First-principles data

We ran DFT (r2SCAN) on ScZr2Cu3 (P4/mmm) (remark: metallic, and in good metals electrons carry most of the heat) and found that its bulk over shear modulus is 2.80, its longitudinal sound speed is 4.99 km/s, its transverse sound speed is 2.46 km/s, its mean sound speed is 2.76 km/s, its Debye temperature is 318 K and its minimum lattice thermal conductivity is 0.83 W/(m K).

When Cu7Y4O16 (P-1, triclinic) is calculated with DFT (r2SCAN), the bulk over shear modulus is 2.39, the longitudinal sound speed is 6.34 km/s, the transverse sound speed is 3.28 km/s, the mean sound speed is 3.68 km/s, the Debye temperature is 491 K and the minimum lattice thermal conductivity is 1.4 W/(m K).